With r²SCAN+D4, we obtain for γ-indium monoselenide [R3m] a cell volume (hexagonal axes, Z = 6) of 357.8 Å³.
With r2SCAN meta-GGA, we obtain for half-Heusler TiCoAs a cell volume of 172.6 Å³ and a number of atoms in the cell of 12.
With r²SCAN+rVV10, we obtain for anti-CdCl2-type Cs2O [R-3m] a volume of the unit cell (hexagonal axes, 9 atoms) of 287.1 Å³.
Calculations on In3AsSb2 [P3m1] with SevenNet-l3i5 (machine-learned potential) yield a cell volume of 205.7 Å³, a number of atoms in the cell of 6 and a volume per atom of 34.28 Å³.
With SevenNet-0 (machine-learned potential), we obtain for zirconium germanate [P4/nbm] a unit-cell volume (12 atoms) of 128.8 Å³.
With PBE0, we obtain for chalcopyrite zinc silicon arsenide a cell volume V of 345.8 Å³ and a number of atoms in the cell of 16.
With r2SCAN meta-GGA, we obtain for AuAgSn [R3m] a unit cell volume (hexagonal axes) of 186.0 Å³, a number of atoms in the cell of 9 and a volume per atom of 20.67 Å³.
With GGA-PBEsol, we obtain for Zr4Co4Sb3As [P-43m] a volume of the conventional unit cell (12 atoms) of 211.7 Å³ and a volume per atom of 17.64 Å³.
With PET-OMAD-S (machine-learned potential), we obtain for CsCl-type ruthenium aluminide a volume of the unit cell (Z = 1) of 26.31 Å³.
With r2SCAN meta-GGA, we obtain for CdMnSn2O7 [Cmcm] a volume of the unit cell (44 atoms) of 495.9 Å³.
Calculations on HfSnCl2F4 [Cm] with optB86b-vdW yield a volume of the unit cell of 310.7 Å³ and a number of atoms in the cell of 16.
With MACE-MPA-0 (machine-learned potential), we obtain for B2 magnesium oxide a cell volume V (2 atoms) of 18.26 Å³.
Calculations on CdSnAs2 [R-3m] with PET-OMAD-S (machine-learned potential) yield a unit-cell volume (hexagonal axes) of 267.8 Å³ and a number of formula units Z of 3.
Calculations on PbFCl-type lanthanum fluoride selenide with mBEEF yield a unit-cell volume (6 atoms) of 124.6 Å³ and a volume per atom of 20.77 Å³.
With WC, we obtain for Mg2Zr2Cd [I4/mmm] a conventional cell volume of 212.5 Å³ and a number of formula units Z of 2.
With r2SCAN meta-GGA, we obtain for Sc2MgGa2 [P4/mbm] a unit cell volume of 198.9 Å³ and a number of formula units Z of 2.
With r2SCAN meta-GGA, we obtain for Hf3Cu4Ge2 [P-62m] a cell volume V (9 atoms) of 138.5 Å³.
With revPBE, we obtain for Cs4SnS4 [P-43m] a conventional cell volume of 396.3 Å³, a number of formula units Z of 1 and a volume per atom of 44.04 Å³.
Calculations on cubic perovskite lead hafnate with revPBE yield a unit-cell volume of 73.31 Å³, a number of formula units Z of 1 and a volume per atom of 14.66 Å³.
Calculations on LaAc2O3Br3 [C2/m] with r2SCAN meta-GGA yield a volume of the unit cell (Z = 4) of 827.3 Å³.
With r²SCAN+rVV10, we obtain for Hg3Bi2P4 [P-1] a unit-cell volume (36 atoms) of 910.8 Å³ and a volume per atom of 25.30 Å³.
With GGA-PBEsol, we obtain for Cs4Sn3PbF12 [Im-3m] a conventional cell volume of 846.7 Å³, a number of atoms in the cell of 40 and a volume per atom of 21.17 Å³.
With PET-OMAD-S (machine-learned potential), we obtain for BaCa2P2 [P-3m1] a unit-cell volume (5 atoms) of 149.6 Å³.
With r²SCAN+SOC, we obtain for RePt3 [I4/mmm] a volume of the conventional unit cell of 119.5 Å³ and a number of atoms in the cell of 8.